Computed values

r²SCAN+rVV10 gives rhombohedral Bi₂RuO₅ in R3̄m a cell volume (hexagonal axes, 24 atoms) of 306.7 Å³.